First-principles data

K4Se4Th (No. 12) was studied in r2SCAN with spin–orbit coupling, where its hole-band spin splitting equals 0.00 meV, its valence-band spin-splitting constant equals 0.00 eV Å, its CB spin splitting equals 0.00 meV and its conduction-band spin-splitting coefficient α equals 0.00 eV Å.

Within r2SCAN with spin–orbit coupling, C14H18Cl2N2O2 (No. 2) is found to have a hole-band spin splitting of 0.00 meV, a valence-band spin-splitting constant of 0.00 eV Å, a CB spin splitting of 0.00 meV and a conduction-band spin-splitting coefficient α of 0.00 eV Å.

F8Mg2Pd (No. 12) was studied in r2SCAN with spin–orbit coupling, where its hole-band spin splitting equals 0.00 meV, its valence-band spin-splitting constant equals 0.00 eV Å, its CB spin splitting equals 0.00 meV and its conduction-band spin-splitting coefficient α equals 0.00 eV Å.

KP2Se6Y (No. 19) was studied in r2SCAN with spin–orbit coupling, where its hole-band spin splitting equals 20 meV, its CB spin splitting equals 0.00 meV and its conduction-band spin-splitting coefficient α equals 0.05 eV Å.